G0W0 from r2SCAN gives Ga₄SrSe₇ (space group Pmn2₁) a calculated direct–fundamental quasiparticle gap difference (G₀W₀, electron–hole interaction neglected) of 0.01 eV.